Calculated properties

Mo2Fe21B6 [Fm-3m] / r2SCAN meta-GGA / unit-cell volume 1212 Å³ / number of atoms in the cell 116
3R-MoSSe / vdW-DF2 / volume of the unit cell (hexagonal axes, 9 atoms) 196.9 Å³
ScGaAl2N4 [Pm] / r2SCAN meta-GGA / unit cell volume 92.73 Å³ / number of formula units Z 1 / volume per atom 11.59 Å³
Ta3Te2 [I4/mmm] / optB86b-vdW / unit cell volume (Z = 2) 223.2 Å³ / volume per atom 22.32 Å³
LuOs3B2 [P6/mmm] / PET-MAD-S 1.6 (machine-learned potential) / conventional cell volume 78.44 Å³ / number of formula units Z 1 / volume per atom 13.07 Å³
lanthanum yttrium oxide [P3m1] / DFT (PBE) / conventional cell volume 76.72 Å³ / number of atoms in the cell 5
CuGa2Te4 [Fmm2] / r2SCAN+rVV10 / volume of the conventional unit cell (28 atoms) 803.4 Å³ / volume per atom 28.69 Å³
Mg3RuGa2 [Immm] / r2SCAN meta-GGA / unit cell volume (Z = 2) 212.4 Å³
CsAs [P-62m] / r2SCAN+rVV10 / conventional cell volume 773.6 Å³ / number of formula units Z 9
Ta5Mo [Cmmm] / r2SCAN meta-GGA / conventional cell volume (12 atoms) 211.9 Å³ / volume per atom 17.66 Å³
Ga3AlP2Sb2 [Cmm2] / B3LYP / unit cell volume (16 atoms) 407.6 Å³ / volume per atom 25.47 Å³
phosphorus pentafluoride [P63/mmc] / PBEsol+D3(BJ) / volume of the unit cell 144.3 Å³ / number of atoms in the cell 12
In2Ge3Sb2 [Pm] / r2SCAN+rVV10 / cell volume 2062 Å³ / number of atoms in the cell 70
orthorhombic germanium monosulfide / DFT-LDA / unit cell volume (Z = 4) 152.2 Å³ / volume per atom 19.02 Å³
In2PAs [P-4m2] / PET-OMAD-S (machine-learned potential) / unit-cell volume 107.1 Å³ / number of atoms in the cell 4
La2Ni2ON3 [Fmmm] / r2SCAN+rVV10 / volume of the unit cell 413.7 Å³ / number of atoms in the cell 32 / volume per atom 12.93 Å³
In8Se7S [R3m] / r2SCAN+D3(BJ) / cell volume V (hexagonal axes) 1408 Å³ / number of formula units Z 3 / volume per atom 29.33 Å³
YHfP2 [R-3m] / HSE06 hybrid DFT / unit cell volume (hexagonal axes, Z = 3) 238.9 Å³
MgCdZn4S6 [R3m] / DFT-LDA / unit-cell volume (hexagonal axes, Z = 3) 720.8 Å³
Ta11Pd20Hg8 [Imm2] / r2SCAN+rVV10 / volume of the conventional unit cell (Z = 2) 1335 Å³
AgIn2BiS2 [I-4m2] / DFT-LDA / cell volume V (Z = 2) 329.6 Å³ / volume per atom 27.47 Å³
Cs2PoI6 [Fm-3m] / r2SCAN+rVV10 / unit cell volume 1637 Å³ / number of atoms in the cell 36 / volume per atom 45.48 Å³
Ba2ScAlSe5 [Cmc21] / r2SCAN+rVV10 / conventional cell volume 1005 Å³ / number of formula units Z 4
lacunar spinel GaV4Se8 [F-43m] / vdW-DF-cx / unit cell volume 1029 Å³ / number of formula units Z 4